A nanosheet of VTe2 was studied in DFT (LDA), where its largest spin moment on one atom equals 0.806 μB. CdO (space group Fm-3m) (ε_biax = +1.5% in the (111) plane) was studied in PBE+D3(BJ) (remark: doubtful), where its density of states within about 0.2 eV of the Fermi level equals 0.046 states/eV per atom.